Computed values

Crystal & Symmetry & System & experimental value & Method & Remark & Result \\
\hline
orthorhombic CsRb3Ni2O4 & Amm2 & - & - & BEEF-vdW & - & formation energy -1.22 eV/atom \\
RhTaO4 & I41md & - & - & r2SCAN + SOC & The undoped crystal's own electrons and holes change the coefficient by 10 μV/K or more up to 10¹⁸ per cm³ at 900 K, and the second set's often at heavier doping and lower temperature too. Those values hang on the gap, and on giving electrons and holes the same relaxation time. r2SCAN usually makes a gap too narrow. HSE06 gives these bands a gap of 2.72 eV & undoped Seebeck coefficient (600 K) 197 μV/K; undoped Seebeck coefficient (900 K) 143 μV/K \\
D022 NbGa3(001) on a trigonal BaMg2As2(0001) substrate & - & - & - & r2SCAN+rVV10 & - & shortest distance across 2.58 Å; interface dipole 1.55 eV \\
orthorhombic PmLuSe3 & Cmcm & - & - & HSE06 & 4f levels left out & theoretical band gap 1.08 eV \\
calcite-type FeBO3 & - & - & Néel temperature = 75.8 °C (single crystal, 57Fe isotope, canted antiferromagnet) & r2SCAN+U & - & Neel temperature 304 K; mean field temperature 413 K; Curie Weiss temperature -460 K; magnon bandwidth 43 meV; fastest magnon speed 16 km/s; slowest magnon speed 13 km/s \\
RbK2LiI4 & Cmcm & - & - & r2SCAN+rVV10 & - & quadrupole coupling size (K) 0.823 MHz; highest NQR line (K) 0.416 MHz; field gradient Vzz (Li) -0.018 ×10²¹ V/m²; field gradient's asymmetry (Li) 0.55; quadrupole coupling size (Li) 0.018 MHz; highest NQR line (Li) 0.009 MHz \\
trigonal Ta3TeBr4Cl3 & P3m1 & - & - & r2SCAN+rVV10 & - & nearest neighbours (Ta–Cl) 2.42 Å; nearest neighbours (Ta–Br) 2.66 Å; nearest neighbours (Ta–Te) 2.70 Å \\
m-MgB12C2 & - & hole carriers & - & r2SCAN + SOC & - & highest power factor over relaxation time (300 K) 21 ×10¹⁰ W/(m K² s); highest power factor over relaxation time (600 K) 55 ×10¹⁰ W/(m K² s); highest power factor over relaxation time (900 K) 76 ×10¹⁰ W/(m K² s) \\
Sb5O7I & P21/c & - & - & r2SCAN+rVV10 & - & hole mass (along b) 0.61 m_e; hole mass (at 2° from a) 4.9 m_e; hole mass (at 2° from the normal to the ab plane) 22 m_e \\
ZnAsF5 & C2/c & interstitial Zn & - & r2SCAN with HSE06 band edges & further charges may be stable; From another starting structure this defect rearranged the whole cell, so a lower form exists, its energies are upper limits, and its levels may be wrong & transition level above valence band (+2/0) 3.58 eV; transition level below conduction band (+2/0) 2.95 eV \\
CsLaSSe & R3m & - & - & PBEsol & without LO-TO splitting & highest zone-center phonon 213 cm-1 \\
tetragonal YHf2Al4 & I4/mmm & (001) plane strained biaxially by -1.6% & - & BEEF-vdW & - & energy relative to the unstrained cell 6.795 meV/atom; mean in-plane stress, positive in tension -3.276 GPa \\